Compound; Symmetry; Theory; Result
GeSi4; C2, monoclinic; PET-OMat-S (machine-learned potential); "cell volume 419.5 Å³; number of formula units Z 4; volume per atom 20.98 Å³"
intermetallic ZnAl; P4/nmm, tetragonal; GGA-PBEsol; volume of the unit cell (4 atoms) 60.71 Å³
Pt2In2B (platinum indium boride); Immm, orthorhombic; PET-MAD-S 1.6 (machine-learned potential); "unit cell volume 165.3 Å³; number of formula units Z 2"
K3Ag3As2; R-3m; PET-OMat-S (machine-learned potential); cell volume (hexagonal axes, Z = 3) 695.7 Å³
Cs2KAc3Te6; C2/m; HISS+SOC; "volume of the unit cell 1078 Å³; number of formula units Z 2; volume per atom 44.91 Å³"
SnO2 (tin(IV) oxide); Fd-3m, cubic; r²SCAN; unit cell volume (48 atoms) 715.5 Å³
intermetallic ThZn11; I4_1/amd, tetragonal; r²SCAN; unit cell volume (48 atoms) 746.9 Å³
Pt2PbSi (platinum lead silicide); Pmc2_1, orthorhombic; GGA-PBEsol; "volume of the conventional unit cell 155.1 Å³; number of atoms in the cell 8"
RbLi2Sb (rubidium lithium antimonide); Fm-3m, cubic; LDA; "unit-cell volume 371.7 Å³; number of formula units Z 4"
B2 AgSc; Pm-3m, cubic; PET-OMat-S (machine-learned potential); unit cell volume (Z = 1) 40.61 Å³
BaSrS2 (barium strontium sulfide); R3m, rhombohedral; r²SCAN+rVV10; "cell volume (hexagonal axes) 356.0 Å³; number of formula units Z 3"
C7O2Zr8; P-3m1, trigonal; r²SCAN; volume of the unit cell (17 atoms) 217.6 Å³